Compound  Space group  Method  Result
Ba2SrThSe7  Imm2  r2SCAN+rVV10 shifted to the HSE06 gap  computed absorption onset relative to the band gap 0.68 eV; energy at which direct absorption first reaches 10 per micrometre 2.93 eV; optical absorption coefficient for vertical transitions at a wavelength of 589 nm 0.46 per μm; maximum theoretical PV efficiency for a 0.5-micrometer-thick absorber (direct absorption only) 13.1 %
sodium silicide (NaSi)  C2/c, No. 15  r2SCAN shifted to the HSE06 gap  computed absorption onset relative to the band gap 0.15 eV; energy at which direct absorption first reaches 10 per micrometre 2.16 eV; optical absorption coefficient for vertical transitions at a wavelength of 589 nm 9.0 per μm; maximum theoretical PV efficiency for a 0.5-micrometer-thick absorber (direct absorption only) 24.3 %
MgV5O10  P1, No. 1  r2SCAN+U shifted to the HSE06 gap  computed absorption onset relative to the band gap 0.17 eV; energy at which direct absorption first reaches 10 per micrometre 1.92 eV; maximum theoretical PV efficiency for a 0.5-micrometer-thick absorber (direct absorption only) 22.6 %
Tl3YBi2Se6  C2/m, No. 12  r2SCAN shifted to the HSE06 gap with spin–orbit coupling  computed absorption onset relative to the band gap 0.47 eV; energy at which direct absorption first reaches 10 per micrometre 1.61 eV; optical absorption coefficient for vertical transitions at a wavelength of 589 nm 36 per μm; maximum theoretical PV efficiency for a 0.5-micrometer-thick absorber (direct absorption only) 17.3 %
CsRbLi4As2  Pmm2, No. 25  r2SCAN+rVV10 shifted to the HSE06 gap  computed absorption onset relative to the band gap 0.56 eV; energy at which direct absorption first reaches 10 per micrometre 2.47 eV; optical absorption coefficient for vertical transitions at a wavelength of 589 nm 2.9 per μm; maximum theoretical PV efficiency for a 0.5-micrometer-thick absorber (direct absorption only) 20.7 %
Ti2VTe4  Cm, No. 8  r2SCAN shifted to the HSE06 gap  computed absorption onset relative to the band gap 0.21 eV; energy at which direct absorption first reaches 10 per micrometre 0.77 eV; optical absorption coefficient for vertical transitions at a wavelength of 589 nm 36 per μm; maximum theoretical PV efficiency for a 0.5-micrometer-thick absorber (direct absorption only) 11.1 %
CsSnSb  P63mc  r2SCAN+rVV10 shifted to the HSE06 gap  computed absorption onset relative to the band gap 0.11 eV; energy at which direct absorption first reaches 10 per micrometre 1.85 eV; optical absorption coefficient for vertical transitions at a wavelength of 589 nm 24 per μm; maximum theoretical PV efficiency for a 0.5-micrometer-thick absorber (direct absorption only) 16.6 %
RbLiU2Se5  I4/mcm, No. 140  r2SCAN+rVV10 shifted to the HSE06 gap  computed absorption onset relative to the band gap 0.07 eV; energy at which direct absorption first reaches 10 per micrometre 1.43 eV; optical absorption coefficient for vertical transitions at a wavelength of 589 nm 16 per μm; maximum theoretical PV efficiency for a 0.5-micrometer-thick absorber (direct absorption only) 30.1 %
YVRh2Sb2  Pmn21, No. 31  r2SCAN shifted to the HSE06 gap  computed absorption onset relative to the band gap 0.51 eV; energy at which direct absorption first reaches 10 per micrometre 1.72 eV; optical absorption coefficient for vertical transitions at a wavelength of 589 nm 41 per μm; maximum theoretical PV efficiency for a 0.5-micrometer-thick absorber (direct absorption only) 19.5 %
TlPb4Sb3O13  R3m, No. 160  r2SCAN shifted to the HSE06 gap  computed absorption onset relative to the band gap 0.62 eV; energy at which direct absorption first reaches 10 per micrometre 3.79 eV; optical absorption coefficient for vertical transitions at a wavelength of 589 nm 0.00 per μm; maximum theoretical PV efficiency for a 0.5-micrometer-thick absorber (direct absorption only) 6.9 %
SrSiF  R-3m, No. 166  r2SCAN shifted to the HSE06 gap  computed absorption onset relative to the band gap 0.92 eV; energy at which direct absorption first reaches 10 per micrometre 2.02 eV; optical absorption coefficient for vertical transitions at a wavelength of 589 nm 11 per μm; maximum theoretical PV efficiency for a 0.5-micrometer-thick absorber (direct absorption only) 10.1 %
Tl2BiPuSe4  P2/m, No. 10  r2SCAN+rVV10 shifted to the HSE06 gap  computed absorption onset relative to the band gap 0.42 eV; energy at which direct absorption first reaches 10 per micrometre 2.18 eV; optical absorption coefficient for vertical transitions at a wavelength of 589 nm 6.9 per μm; maximum theoretical PV efficiency for a 0.5-micrometer-thick absorber (direct absorption only) 22.7 %